DFT results

Tl2CuI2F2 (P-1) by r2SCAN+U+rVV10 → V$_{zz}$ at the I nucleus 26.2 ×10²¹ V/m², η of the EFG at I 0.29, magnitude of C$_Q$(I) 435 MHz, frequency of the uppermost I NQR line 128 MHz, V$_{zz}$ at the F nucleus 10.0 ×10²¹ V/m², η of the EFG at F 0.22
rhombohedral Al$_4$As$_4$CdS (No. 160) by PET-MAD-S 1.6 (machine-learned potential) → C$_{44}$ 30.48 GPa, Poisson's ratio ν$_H$ in the Hill approximation 0.274, isotropic aggregate V$_P$ 5.363 km/s, transverse wave speed c$_T$ in a polycrystalline solid 2.992 km/s, Debye temperature from elastic constants 347.2 K
Pt4Cu3Ga2 (C2/m) by r²SCAN → imaginary part of the dielectric constant due to interband transitions at 0.5 eV 55, imaginary part of the dielectric constant due to interband transitions at 0.75 eV 42, imaginary part of the dielectric constant due to interband transitions at 1 eV 25, imaginary part of the dielectric constant due to interband transitions at 1.25 eV 20, imaginary part of the dielectric constant due to interband transitions at 1.5 eV 22, imaginary part of the dielectric constant due to interband transitions at 2 eV 17
orthorhombic B$_3$Ir$_4$Mg (No. 47) by r²SCAN → reflectance at 450 nm 43 %, reflectance at 550 nm 39 %, reflectance at 633 nm 41 %, reflectance at 650 nm 42 %
cubic AlMnNbRu (No. 216) by r²SCAN → ε′(633 nm) 9.7, ε$_2$ at 633 nm 23
tetragonal Ga$_3$IrPt$_{12}$ (No. 123) by GGA-PBEsol → E$_f$ -0.3 eV per atom
monoclinic Cl$_9$Cs$_3$InV$_2$ (No. 12) by r2SCAN+U+rVV10 → occupied V 3d band center relative to the valence band maximum -1.78 eV, 3p orbital population per Cl atom (occupied states) 5.6, occupied Cl 3p band center relative to the valence band maximum -3.22 eV
T-CuLa$_2$O$_4$ (No. 139) by r2SCAN+U → site magnetic moment (max.) 0.60 Bohr magnetons, saturation magnetic polarisation J$_s$ 0.00 T, magnetic energy difference ΔE = E$_{other}$ − E$_{FM}$ (lowest-energy other order) -185 meV per magnetic atom; vs measured: CuLa2O4 (Cmce): ordered moment = 0.5 μB (for Cu, approximate)
hexagonal Ag$_2$CuIn$_3$La$_3$ (No. 189) by r²SCAN → elastic shear modulus 27.9 GPa, Young's modulus of elasticity 73.1 GPa, Poisson's ratio σ 0.31, mass density 7.63 g/cm³, bulk modulus B 64.5 GPa, universal anisotropy index (5G_V/G$_R$ + K$_V$/K$_R$ − 6) 0.48
orthorhombic Ca$_2$O$_4$Ti (No. 62) by r²SCAN → hole Fröhlich mass 4.1 m0, Fröhlich effective mass for electrons 1.2 m0
Sr2AgSn2 (C2/m) by r²SCAN → ω$_p$ 2.73 eV, Fermi velocity v$_F$ (rms) 4.78 ×10⁵ m/s, figure of merit ρ$_{0λ}$ 32.9 ×10⁻¹⁶ Ω m², lowest free-carrier plasma energy 1.90 eV, maximum plasma frequency 3.42 eV, ρλ along the most favorable axis 22.1 ×10⁻¹⁶ Ω m²
tetragonal CoGeMn$_2$ (No. 123), (001) in-plane biaxial strain of +3% by GGA-PBEsol (remark: doubtful) → E$_{MCA}$ (positive: easy axis, negative: easy plane) 0.111 meV atom⁻¹, magnetocrystalline anisotropy energy density (positive for an easy axis) 1.496 MJ/m³
Ti2CO (R3m), (0001) surface, ending in Ti over C by r²SCAN → electron work function 4.7 eV
tetragonal As$_2$GeMg (No. 122) by r²SCAN → E$_f$ -0.4 eV per atom
monoclinic Fe$_2$PdPt$_6$ (No. 12) by r²SCAN → Fe magnetic moment 3.50 Bohr magnetons, Pd magnetic moment 0.27 Bohr magnetons
NbNi gate on Al$_2$O$_3$ by r²SCAN (remark: a learned potential made the glass) → vacuum work function of the electrode cleaved from the insulator 4.01 eV, work of adhesion W$_{ad}$ for rigid separation 2.23 J/m2
triclinic B$_3$KO$_6$Zn (No. 2), calculated at 300 K by r²SCAN → C$_V$ 2.01 MJ/(m³ K)
BaCu2GeS4 (P3121), Al on Ge's site, in the growth that favours it most by r2SCAN with HSE06 band edges → energy of defect formation with the Fermi level at the gap centre -0.20 eV
orthorhombic BaCaMgSb2 (Cmc2_1, orthorhombic), T/K = 600 by r2SCAN+rVV10 → wavenumber below which vibrational modes carry 50% of the heat current 39 cm-1, wavenumber below which vibrational modes carry 90% of the heat current 95 cm-1
trigonal Cl$_9$Hg$_2$MnRb$_3$ (No. 164) by r2SCAN+U+rVV10 → Mn-projected spin moment magnitude from a calculation with spin-orbit coupling 4.43 Bohr magnetons
monoclinic Cu$_4$In$_7$Ni$_2$Sn (No. 6) by r²SCAN → mass density 7.950 g/cm³, mean nearest-neighbour (NN) spacing 2.561 angstrom, unit-cell edge length a 7.268 angstrom, b lattice parameter 4.220 angstrom, c-axis lattice parameter 9.150 angstrom, lattice angle β of the conventional cell 105.6 degrees
tetragonal Cs$_2$F$_6$KTb (No. 87) by r²SCAN → electron effective mass m$_n$* (density of states) 0.48 m0, N$_c$ at 300 K 8.4e+18 cm⁻³, E$_{CB2}$ − E$_{CB1}$ 1.06 eV, valence-band hole effective mass 20 m0, m$_{dh}$* 23 m0, N$_V$ (300 K) 2.8e+21 cm⁻³
triclinic CrN$_3$Sr$_2$ (No. 2) by r²SCAN → calculated E$_g$^dir 1.00 eV
In2Ga4BP7 (Cm), neutral Ga-on-In antisite (site 1 of 2), 28-atom cell, from the pure elements by MACE-MPA-0 (machine-learned potential) → E$_{form}$ -0.4 eV
GaSbO4 (I41md) by r2SCAN+rVV10 → magnetic moment 0.0 μB per atom
triclinic CaCl$_6$Cu$_2$K (No. 2) by r2SCAN+U+rVV10 → magnitude of C$_Q$(Ca) 0.778 MHz, frequency of the uppermost Ca NQR line 0.166 MHz, V$_{zz}$ at the Cu nucleus 2.22 ×10²¹ V/m², η of the EFG at Cu 0.88, magnitude of C$_Q$(Cu) 11.8 MHz, frequency of the uppermost Cu NQR line 6.63 MHz
orthorhombic ordered Sc$_{0.25}$Al$_{0.75}$N (No. 38), (010) in-plane biaxial strain of +1% by GGA-PBEsol → lowest zone-center optical phonon frequency (negative if imaginary) 171.4 cm-1, lattice thermal conductivity at 300 K, averaged over x, y and z 76.48 W m⁻¹ K⁻¹, isotropic average of the lattice thermal conductivity tensor at 300 K in the absence of isotopic disorder 76.54 W m⁻¹ K⁻¹
orthorhombic Ba$_2$IrO$_5$ (No. 62) by r²SCAN → magnetic moment 0.0 μB per atom
TaWAl2 (Pm) by r²SCAN → 5d orbital population per Ta atom (occupied states) 4.2, occupied Ta 5d band center relative to the Fermi level -2.54 eV, 5d orbital population per W atom (occupied states) 5.1, occupied W 5d band center relative to the Fermi level -2.63 eV, 3p orbital population per Al atom (occupied states) 2.2, occupied Al 3p band center relative to the Fermi level -4.07 eV
monoclinic ErS$_2$ (No. 14), calculated at 300 K by r²SCAN → κ$_L$ along a 2.5 W m⁻¹ K⁻¹, b-axis lattice thermal conductivity 2.8 W m⁻¹ K⁻¹, lattice part of the thermal conductivity along c 2.6 W m⁻¹ K⁻¹
orthorhombic NbW$_2$ (No. 65) by GGA-PBEsol → lowest zone-center optical phonon frequency (negative if imaginary) 121.5 cm-1
tetragonal Co$_2$FeNi (No. 99), (110) surface plane, t$_{film}$ = 5.2 Å by BEEF-vdW → density of states N(E) averaged over approximately E$_F$ ± 0.2 eV 1.046 states/eV per atom, degree of spin polarisation around E$_F$ -75.63 %, maximum local spin moment 2.888 Bohr magnetons